DFT results

r²SCAN with HSE06 band edges predicts that Cu vacancy in CuNbO3 (space group C2/m) (site 4g at 0 0.15 0) (remark: further charges may be stable) has a PL FWHM (300 K, electron capture, initial charge 0) of 0.38 eV.